First-principles data

Formula	Space group	Theory	Mean hole mass in HSE06 [mₑ]	measured
orthorhombic Ag3PTe4	Pmn2_1	HSE06 with spin-orbit coupling where it matters, averaged at 300 K, over all directions	0.29	-
chalcopyrite CdSiAs2	I-42d	HSE06 with spin-orbit coupling where it matters, averaged at 300 K, over all directions	0.29	-
tetragonal cadmium diarsenide (CdAs2)	I4_122	HSE06 with spin-orbit coupling where it matters, averaged at 300 K, over all directions	0.49	hole mass = 0.094 m_e (tetragonal, single crystal, longitudinal, cyclotron resonance)
tetragonal BeMgTe2	I-42d	HSE06 with spin-orbit coupling where it matters, averaged at 300 K, over all directions	0.62	-